Task: estimate the HSE06 result for Ag₅Tl₃ (C2/m, monoclinic).
Answer: theoretical Eg 0.00 eV

Q: What does r2SCAN+rVV10 with HSE06 band edges give for a magnesium-for-lanthanum substitution (Mg_La) in KLaS₂ (R3̄m, rhombohedral)?
A: The (3+/1+) CTL above the VBM is 0.65 eV, the (3+/1+) CTL below the CBM is 2.84 eV, the (1+/0) CTL above the VBM is 0.93 eV, the (1+/0) CTL below the CBM is 2.56 eV, the (0/1-) CTL above the VBM is 0.99 eV and the (0/1-) CTL below the CBM is 2.50 eV.

Q: What does r2SCAN give for Y3ScSi2C (Immm)?
A: The bulk elastic modulus is 87 GPa.

Q: What does r2SCAN give for AsGaNi₆ (P4/mmm, tetragonal)?
A: The first-neighbor distance r(Ni–As) is 2.50 angstrom, the first-neighbor distance r(Ni–Ga) is 2.50 angstrom and the minimum Ni–Ni interatomic distance is 2.50 angstrom.

Task: estimate the HSE06+D3 result for NiSbTi (F4̄3m, cubic).
Answer: theoretical Eg 0.00 eV

Q: What does r2SCAN + SOC give for electrons in AuCsH₃N (C2/c, monoclinic) (remark: The undoped crystal's own electrons and holes change the coefficient by 10 μV/K or more up to 10¹⁸ per cm³ at 900 K, and the second set's often at heavier doping and lower temperature too. Those values hang on the gap, and on giving electrons and holes the same relaxation time. r2SCAN usually makes a gap too narrow. HSE06 gives these bands a gap of 1.08 eV)?
A: The (PF/τ)_max (300 K) is 12 ×10¹⁰ W/(m K² s), the (PF/τ)_max (600 K) is 25 ×10¹⁰ W/(m K² s) and the (PF/τ)_max (900 K) is 38 ×10¹⁰ W/(m K² s).

Q: What does r2SCAN+rVV10 with HSE06 band edges give for the 2D heterostructure PtTeSe/WSi₂N₄?
A: The conduction band offset (PtTeSe relative to WSi₂N₄) is -1.510 eV.

Task: estimate the PET-OMat-S (machine-learned potential) result for Cu₃SbTe₄ (Pmm2, orthorhombic) (Amm2 order).
Answer: average volume per atom 28.6 Å^3/atom

Task: estimate the r2SCAN result for AsCu₂O₅ (Pnnm, orthorhombic).
Answer: number of 3d electrons per copper atom in filled states 9.1, occupied Cu 3d band centre relative to EF -2.60 eV, number of 4s electrons per arsenic atom in filled states 0.5, occupied As 4s band centre relative to EF -9.61 eV, number of 4p electrons per arsenic atom in filled states 1.2 and occupied As 4p band centre relative to EF -5.70 eV

Task: estimate the LDA result for Mo₆Ta₂Ti (P3̄1m, trigonal).
Answer: electronic DOS in a window of about ±0.2 eV centered on the Fermi energy 0.636 states/eV per atom

Task: estimate the r2SCAN result for Mn₂NpSi₂ (I4/mmm, tetragonal).
Answer: E_f -0.57 eV per atom

Q: What does r2SCAN+rVV10 give for C₆H₈Na₂O₁₁S₂ (P1̄, triclinic)?
A: The energy above hull (E_hull) is 132 meV atom⁻¹, the cohesion energy is 4.63 eV per atom and the theoretical density is 2.18 g/cm³.

Q: What does r2SCAN give for MoO₃ (Pna2₁, orthorhombic) (at 600 K)?
A: The upper cut-off frequency enclosing 50% of the integrated spectral thermal conductivity κ(ω) is 118 cm-1 and the upper cut-off frequency enclosing 90% of the integrated spectral thermal conductivity κ(ω) is 704 cm-1.

Q: What does HSE06 + SOC give for electrons in Sr2CaO3 (Fddd)?
A: The Seebeck coefficient α for a doping density of 1e+18/cm³ at 600 K is -608 μV K⁻¹, the Seebeck coefficient α for a doping density of 1e+19/cm³ at 600 K is -411 μV K⁻¹, the Seebeck coefficient α for a doping density of 1e+20/cm³ at 600 K is -219 μV K⁻¹ and the Seebeck coefficient α for a doping density of 1e+21/cm³ at 600 K is -67 μV K⁻¹.

Task: estimate the r2SCAN+D3(BJ) result for Cu₄La₃LuO₄ (I4mm, tetragonal).
Answer: E_f -1.88 eV per atom

Q: What does r2SCAN+U give for NiO₁₂P₄ (C2/c, monoclinic)?
A: The out-of-plane hole effective mass (⊥ ab) is 2.4 m₀, the hole effective mass along [100] is 7.0 m₀ and the mh* along b is 8.9 m₀.

Task: estimate the r2SCAN+rVV10 result for C10H9N3O2 (P21).
Answer: electron band mass 6.10 m₀

Task: estimate the r2SCAN+U result for dittmarite-type KMnPO₄·H₂O.
Answer: EFG tensor eigenvalue Vzz for P -2.67 ×10²¹ V/m² and ηQ(P) 0.68

Task: estimate the r2SCAN+U result for 6H-SrMnO3 (P63/mmc).
Answer: energy above hull (E_hull) 7 meV atom⁻¹ and theoretical density 5.56 g/cm³

Q: What does r2SCAN give for GeMg₃Rh₄ (I4/mmm, tetragonal)?
A: The shear modulus of elasticity is 82.9 GPa, the tensile modulus is 210 GPa, the ν is 0.27, the theoretical density is 8.12 g/cm³, the bulk modulus is 151 GPa and the elastic anisotropy index Aᵁ is 0.02.

Task: estimate the HSEsol result for Cu₂LaMgSi₂ (C2/m, monoclinic).
Answer: electronic DOS in a window of about ±0.4 eV centered on the Fermi energy 0.294 states/eV per atom

Task: estimate the r2SCAN result for BiFO₂Sr (P2₁/m, monoclinic) (at 300 K).
Answer: κ_lat 3.0 W/m·K, isotopically pure lattice thermal conductivity 3.0 W/m·K, κ_lat (grain size 100 nm) 2.2 W/m·K, lattice contribution to the thermal diffusivity 1.6 mm²/s, constant-volume heat capacity 1.90 MJ/(m³ K) and heat-capacity-weighted anharmonic linewidth (% of frequency) 3.9

Q: What does the Boltzmann equation for a metal (r2SCAN, scaled by Ziman's formula, with PBEsol's spin-orbit correction) give for Pb₅Te₆ (C2/m, monoclinic)?
A: The r2SCAN Ziman electron-phonon resistivity at 77 K, SOC-corrected where applicable is 62.62 μΩ cm.

Q: What does PET-MAD-S 1.6 (machine-learned potential) give for PtRu₅ (P6̄2m, hexagonal)?
A: The min. optical phonon freq. at Γ (imag. as negative) is 138.3 cm-1.